Calculated properties

Si, C-vacancy complex by HSE06 (remark: another spin is within 0.1 eV) -> total magnetization for charge state q = 0 0 μB, total magnetization for charge state q = -2 0 μB
C (Fd-3m, #227), substitutional Sn atom paired with a substitutional Ge atom by HSE06 (remark: Ge_C–Sn_C(0) may not be converged) -> total magnetization for charge state q = 0 0 μB
sinoite (Si2N2O), interstitial H paired with C on the N site by HSE06 -> total magnetization for charge state q = 0 0 μB
β-Ga2O3, Zn on the Ga site paired with Li on the Ga site by HSE06 (remark: the host may rearrange around Li_Ga–Zn_Ga(+1)) -> total magnetization for charge state q = +1 2 μB
HfO2 (Pca21), La on Hf's site next to Ta on Hf's site by HSE06 (remark: some electrons of La_Hf–Ta_Hf(-5) may be the host's own; La_Hf–Ta_Hf(-5) may not be converged) -> total magnetization for charge state q = -5 1 μB
4H-SiC (P63mc), Al on Si's site next to Mg on Si's site by HSE06 (remark: another spin is within 0.1 eV) -> total magnetization for charge state q = 0 3 μB, total magnetization for charge state q = -1 2 μB
InGaZnO4 (P2/m), F on O's site next to interstitial H, an ordered alloy by HSE06 -> total magnetization for charge state q = +2 0 μB
tetragonal rutile SnO2, tin–oxygen divacancy by HSE06 (remark: v_O–v_Sn can rearrange into a lower defect) -> total magnetization for charge state q = -1 1 μB, total magnetization for charge state q = -2 0 μB
corundum (Al2O3), interstitial H paired with Mg on the Al site by HSE06 -> total magnetization for charge state q = +2 2 μB, total magnetization for charge state q = 0 0 μB, total magnetization for charge state q = -2 0 μB
CuAu-I ordered In0.5Ga0.5As (P-4m2, #115), Ga monovacancy paired with Zn on the Ga site, atomically ordered alloy by HSE06 (remark: Zn_Ga–v_Ga(-1) can rearrange into a lower defect; Zn_Ga–v_Ga can rearrange into a lower defect) -> total magnetization for charge state q = -1 1 μB
InP, Sn on the In site paired with C on the P site by HSE06 -> total magnetization for charge state q = 0 0 μB
Ge, S-vacancy complex by HSE06 -> total magnetization for charge state q = +1 1 μB, total magnetization for charge state q = -1 1 μB, total magnetization for charge state q = -2 0 μB